DFT results

With r2SCAN, we obtain for NpSnF6 (Fm-3m) a cell volume of 755.8 Å³ and a number of atoms in the cell of 32.
With r2SCAN+SOC, we obtain for TlGeSbI6 (P312) a unit cell volume of 392.3 Å³ and a number of formula units Z of 1.
With PET-OMAD-S (machine-learned potential), we obtain for blue gold (AuIn2) a cell volume V of 279.6 Å³ and a number of formula units Z of 4.
Calculations on monoclinic CsO5Sc3 (C2/m) with r2SCAN+rVV10 yield a unit cell volume of 552.6 Å³, a number of atoms in the cell of 36 and a volume per atom of 15.35 Å³.
With HSE06, we obtain for zinc-blende BeS (F-43m) a unit-cell volume of 114.1 Å³ and a number of formula units Z of 4.
Calculations on Rh21NiPt2 (Immm) with r2SCAN yield a conventional cell volume (Z = 2) of 660.1 Å³.
Calculations on monoclinic AlAs2GaIn2PSb (Cm) with vdW-DF yield a volume of the conventional unit cell of 465.8 Å³ and a number of atoms in the cell of 16.
With PBE, we obtain for monoclinic NbO6Sr2Zr (C2/m) a unit-cell volume of 274.3 Å³, a number of formula units Z of 2 and a volume per atom of 13.72 Å³.
With r2SCAN, we obtain for orthorhombic BiMn2Sn (Pnma) a unit-cell volume (16 atoms) of 360.2 Å³ and a volume per atom of 22.51 Å³.
With PET-OMAD-S (machine-learned potential), we obtain for tetragonal dinickel boride (Ni2B) (I4/mcm) a cell volume V of 101.9 Å³ and a number of atoms in the cell of 12.
With r2SCAN, we obtain for tetragonal AlCo4Fe2Si (P4/mmm) a unit cell volume of 89.12 Å³, a number of formula units Z of 1 and a volume per atom of 11.14 Å³.
Calculations on Li2TaNbO6 (R3) with PBE yield a cell volume V (hexagonal axes) of 325.2 Å³, a number of atoms in the cell of 30 and a volume per atom of 10.84 Å³.
Calculations on Ca3C3Br2 (Cmcm) with r2SCAN yield a unit cell volume (Z = 4) of 637.8 Å³ and a volume per atom of 19.93 Å³.
With SevenNet-l3i5 (machine-learned potential), we obtain for rhombohedral K2NbO6Ta (R3m) a cell volume V (hexagonal axes) of 401.8 Å³, a number of atoms in the cell of 30 and a volume per atom of 13.39 Å³.
Calculations on trigonal Al2As2InP (P3m1) with PET-MAD-S 1.6 (machine-learned potential) yield a unit cell volume (Z = 1) of 143.0 Å³.
With rigid-ion Morse (force field), we obtain for tetragonal magnesium chromite (MgCr2O4) (I4_1/amd) (remark: doubtful) a unit-cell volume (28 atoms) of 295.5 Å³.